Calculated properties

compound	symmetry	theory	result
Ba2Mg4In3Sn	P-4m2	DFT-r2SCAN	n(Sn 5s) per atom summed over filled states 1.7; barycentre of the filled part of the Sn 5s band referenced to the Fermi energy -7.03 eV; n(Sn 5p) per atom summed over filled states 3.6; barycentre of the filled part of the Sn 5p band referenced to the Fermi energy -1.99 eV
CsRb2HgF6	P2_1/c	DFT-r2SCAN	n(Cs 5p) per atom summed over filled states 5.9; barycentre of the filled part of the Cs 5p band referenced to the valence band edge Ev -5.82 eV; n(Rb 4p) per atom summed over filled states 6.0; barycentre of the filled part of the Rb 4p band referenced to the valence band edge Ev -8.21 eV; n(Hg 5d) per atom summed over filled states 9.5; barycentre of the filled part of the Hg 5d band referenced to the valence band edge Ev -5.09 eV